Computed values

1. zirconium gallium carbide Zr₃GaC (Pm-3m, cubic): r2SCAN meta-GGA mean atomic volume 18.2 Å³/atom
2. B2 IrAl (Pm-3m): SCAN average DOS within approximately ±0.4 eV of the Fermi level 0.293 states/eV per atom
3. (114) In₃CuP₂S₂ surface (P-4m2, tetragonal), outermost layer In3CuP2S2, subsurface In3CuP2S2, from the bulk band edges: HSE06 hybrid DFT E_vac − E_CBM 4.44 eV
4. Zr₄SiTe₅ (C2/m, monoclinic): r²SCAN+rVV10 4d orbital population per Zr atom (occupied states) 3.0, band center ε_4d − EF of occupied Zr states -2.63 eV, 3p orbital population per Si atom (occupied states) 3.1, band center ε_3p − EF of occupied Si states -2.71 eV, 5s orbital population per Te atom (occupied states) 1.8, band center ε_5s − EF of occupied Te states -11.26 eV
5. rubidium potassium iridium oxide Rb₂KIrO₆ (Fm-3m, cubic): r2SCAN meta-GGA average QTAIM charge of Rb 0.90 e, average QTAIM charge of K 0.86 e, average QTAIM charge of Ir 2.78 e, average QTAIM charge of O -0.90 e
6. rubidium scandium titanium selenide Rb₃Sc₂TiSe₆ (C2/m, monoclinic): r²SCAN+rVV10 electron effective mass along the b axis 0.88 m₀, electron m* at 21° relative to [101] 1.2 m₀, electron m* at 11° relative to [10−1] 2.3 m₀
7. beta-brass (ZnCu): r2SCAN meta-GGA C11 147 GPa, C12 130 GPa, C44 98.0 GPa; vs measured: C11 129.1 GPa (bcc, single crystal, ordered), C12 109.7 GPa (single crystal), C44 82.4 GPa (298 K, adiabatic)
8. amorphous La₀.₅₆Ba₀.₄₄O₁.₂₈: r²SCAN+rVV10 (remark: a learned potential made the glass) mass density ρm 5.806 g/cm³, elastic modulus 51.376 GPa, mean coordination of the cations 5.779, bond length (mean) 2.549 angstrom, per-atom formation energy -3.288 eV atom⁻¹